DFT results

We ran r2SCAN on Ba4SrZn [P4/mmm, tetragonal] and found that its mass density is 3.63 g/cm3.
We ran r2SCAN on Mn2Al3 [P4132, cubic] (T = 300 K) (remark: metallic, and in good metals electrons carry most of the heat; the lattice part leaves out scattering by electrons, so may be too high) and found that its phonon thermal conductivity (κ_ph) is 5.2 W/m-K, its phonon thermal conductivity of the isotopically pure crystal is 5.2 W/m-K, its lattice thermal conductivity κ_L for 100 nm grains is 4.0 W/m-K, its lattice thermal diffusivity is 1.9 mm²/s, its heat capacity at constant volume (C_v) is 2.65 MJ/(m³ K) and its C_v-weighted anharmonic phonon linewidth as % of frequency is 1.1.
We ran r2SCAN+rVV10 on Rb3La3CeS8 [R-3m, rhombohedral] and found that its hull distance is 35 meV per atom, its atomization energy per atom is 5.08 eV per atom and its mass density is 3.72 g/cm3.
When CaPuO2(SeO3)2 [P-1, triclinic] is calculated with r2SCAN, the hull distance is 12 meV per atom, the atomization energy per atom is 4.75 eV per atom, the mass density is 5.13 g/cm3 and the formation energy E_f calculated with spin–orbit coupling (SOC) is -2.015 eV per atom.
We ran r2SCAN+rVV10 on RbBaBiBr6 [P-31c, trigonal] and found that its principal component of the electric field gradient at the bromine site is 20.5 ×10²¹ V/m², its bromine electric field gradient (EFG) asymmetry parameter is 0.32, its modulus of the bromine nuclear quadrupole coupling e²Qq/h is 153 MHz and its max. NQR freq. (Br) is 77.9 MHz.
When MnOs6Ga [P-6m2] is calculated with LDA, the volume is 13.3 Å^3/atom.
When CsCl-type CoSi [Pm-3m] is calculated with r2SCAN, the largest local moment is 0.97 μB, the magnetisation μ_0M is 0.51 T, the magnitude of the spin polarisation P at the Fermi energy is 41 % and the FM stabilisation energy against the most favourable competing order is 61 meV per magnetic atom.
We ran r2SCAN on Y3Pd4Si4 [Immm, orthorhombic] and found that its per-atom electron population of the occupied Y(4d) states is 2.0, its mean energy of the filled yttrium 4d states measured from the Fermi level is -2.53 eV, its per-atom electron population of the occupied Pd(4d) states is 9.2, its mean energy of the filled palladium 4d states measured from the Fermi level is -3.96 eV, its per-atom electron population of the occupied Si(3p) states is 3.0 and its mean energy of the filled silicon 3p states measured from the Fermi level is -3.21 eV.
When amorphous Pd40Cu30P20Ni10 is calculated with r2SCAN (remark: a learned potential made the glass), the harmonic heat capacity at 500 K is 0.330 kJ/(kg K) and the harmonic heat capacity at 600 K is 0.332 kJ/(kg K).
When ScF3(110) on SnSe(100) [Pnma] is calculated with r2SCAN+rVV10, the work of interfacial separation is 0.12 J/m2, the minimum distance across the interface d_min is 2.98 Å and the interfacial dipole is 0.31 eV.
When Se vacancy in HgCd4Se5 [P3m1] (site 1b at 1/3 2/3 0.17, in the growth that favours it most) is calculated with r2SCAN+rVV10 with HSE06 band edges (remark: further charges may be stable), the ΔH_f (E_F = E_VBM + E_g/2) is 0.99 eV.
When PuBrCl3 [Cmcm, orthorhombic] is calculated with r2SCAN+rVV10, the size of the spin moment per plutonium atom with spin-orbit interaction included is 3.70 μB and the net spin magnetic moment including spin–orbit interaction is 3.86 μB per formula unit.